First-principles data

crystal & space group & case & theory & remark & work function [eV] & expt. \\
\hline
AgBrCl & - & neutral Cl vacancy in a sheet, 36-atom cell & HSEsol & doubtful: the run may have ended in a false, metastable or unconverged electronic or spin state & 6.9 & - \\
SnDyLi(10$\bar{1}$1) surface & P6$_{3}$mc, hexagonal & terminated by half a plane of Li over 2 Sn and LiDy$_{4}$ & r²SCAN & - & 3.6 & - \\
MnFe3Si8 & P4/mmm & (100) surface, ending in 8 Si over MnFe3 & r²SCAN & - & 4.6 & - \\
Pt$_{4}$Mn(1 1 1) surface & Cmmm, orthorhombic & - & r²SCAN & - & 5.0 & - \\
Co$_{2}$TaB(0 1 0) surface & P2$_{1}$/c, monoclinic & terminated by 2 Co over TaB & r²SCAN & - & 4.4 & - \\
Ga$_{9}$Rh$_{2}$(1 1 0) surface & I4/m, tetragonal & - & r²SCAN & - & 4.3 & - \\
rock-salt HgTe(3 3 1) surface & - & - & r2SCAN+rVV10 & - & 4.8 & HgTe (F-43m): work function = 5.9 eV \\
CoFeSrGe$_{2}$(1 0 3) surface & I$\bar{4}$m2, tetragonal & terminated by half a plane of Fe over Ge & r²SCAN & - & 3.5 & - \\
U2Ti & P6/mmm & (20-21) surface & r²SCAN & - & 3.4 & - \\
ZnCo$_{2}$Si(1 1 0) surface & P4/mmm, tetragonal & 11.4 Å thick & LDA & - & 5.1 & - \\
Eu$_{2}$Ge(0 0 1) surface & Pnma, orthorhombic & terminated by Eu over Ge & r²SCAN & - & 2.7 & - \\
NiMg$_{6}$(0 1 $\bar{3}$) surface & P$\bar{1}$, triclinic & spin-restricted & r²SCAN & - & 3.9 & - \\
Fe$_{17}$Y$_{2}$C$_{3}$(01$\bar{1}$2) surface & R$\bar{3}$m, rhombohedral & terminated by 3 Fe over 2 Fe & r²SCAN & - & 3.8 & - \\
BePt$_{4}$(3 1 0) surface & I4/m, tetragonal & - & r²SCAN & - & 5.5 & - \\
HfTaSnSe6 & Cm & sheet, 2 layers & TM & doubtful & 5.3 & - \\
Al$_{2}$Ir$_{6}$B & - & slab model of the (111) surface, about 9 Å thick, orientation given in the ordered crystal's axes, with indium in place of the outermost aluminum & HSE06 & - & 5.1 & - \\
BeTi$_{3}$Ge$_{4}$Sb$_{2}$(1 0 3) surface & P4/nmm, tetragonal & - & r²SCAN & - & 4.6 & - \\
BiAuZr$_{6}$(1 1 0) surface & Pm$\bar{3}$, cubic & terminated by AuBi over 2 Zr & r²SCAN & - & 4.2 & - \\
NbTaC(11$\bar{2}$0) surface & P3m1, trigonal & 7.8 Å thick & optB86b-vdW & - & 3.8 & - \\
SrIrPdGaSn & P4/nmm & (101) surface, ending in 2 Sr over PdGa & r²SCAN & - & 2.2 & - \\
La5Tl3 & I4/mcm & (110) surface, ending in La2Tl2 over 2 La & r²SCAN & - & 3.2 & - \\
perovskite TiGdO$_{3}$(0 0 1) surface & - & 8.0 Å thick & r²SCAN & doubtful: the cells may be in different spin or electronic states, so their differences needn't come from the stated change & 2.7 & - \\
Ti5TaC4 & C2/m & (100) surface, ending in Ti2C over TiTaC2 & r²SCAN & - & 3.5 & - \\
BiRhCa(1 0 1) surface & Pnma, orthorhombic & - & r2SCAN+rVV10 & - & 3.2 & - \\